r2SCAN shifted to the HSE06 gap predicts that Rb2PtUO6 in Fm-3m has a refractive index at long wavelengths of 2.47, an electronic permittivity of 6.13, a refractive index at 589 nm of 2.65, a Abbe number of 9.9, an onset of direct absorption at 1 per μm of 3.16 eV and a theoretical onset above band gap of 0.44 eV.
r2SCAN+U shifted to the HSE06 gap predicts that Ba4NiTa10O30 in C2 has a refractive index at long wavelengths of 2.12, an electronic permittivity of 4.48, a refractive index at 589 nm of 2.17, a birefringence at long wavelengths of 0.041, a birefringence at 589 nm of 0.049 and a Abbe number of 27.
r2SCAN+rVV10 shifted to the HSE06 gap predicts that Bi<sub>2</sub>HgNa<sub>4</sub> in R-3m has a refractive index at long wavelengths of 2.96, an electronic permittivity of 8.78, a birefringence at long wavelengths of 1.092, a birefringence at 589 nm of 4.107 and an onset of direct absorption at 1 per μm of 1.06 eV.
r2SCAN+rVV10 shifted to the HSE06 gap gives RbTe<sub>3</sub> in C2/m a refractive index at long wavelengths of 4.30, an electronic permittivity of 18.5, a birefringence at long wavelengths of 0.972, a birefringence at 589 nm of 3.586 and an onset of direct absorption at 1 per μm of 0.59 eV.